Calculated properties

| crystal | symmetry | functional | remark | magnetic moment [μB per formula unit] |
|---|---|---|---|---|
| BiRuS | Pbca | r2SCAN | - | 0.00 |
| AlN5Si3 | Pm | r2SCAN | - | 0.00 |
| Al2RbTaTe6 | P1 | r2SCAN+rVV10 | - | 0.00 |
| Cl6RbRuZn | P312 | r2SCAN+rVV10 | - | 1.00 |
| N5NaTi2W2 | R-3m | r2SCAN | - | 0.00 |
| NNi8 | Fm-3m | r2SCAN | - | 3.45 |
| Cl3Cu2HO | P-1 | r2SCAN+rVV10 | - | 0.00 |
| LiGd(CO3)2 | C2/c | r2SCAN | - | 7.0 |
| wolframite-type MgO4W | - | r2SCAN | - | 0.00 |
| In13Ge2B2As15S64 | P1 | r2SCAN+rVV10 | - | 0.00 |
| As3B4P | P-43m | r2SCAN | - | 0.00 |
| Be2GaN4P | Pc | r2SCAN | - | 0.00 |
| Mn3Al | Fm-3m | PBE | not the ground state; doubtful | 2.60 |
| Mn3O4 | I41/amd | PBEsol | not the ground state | 12.86 |
| Rb3Na2SiP3 | P21/c | LAK | - | 0.00 |
| MnTiF6 | Fm-3m | PBEsol | other calculations of this phase find no net moment | 5.00 |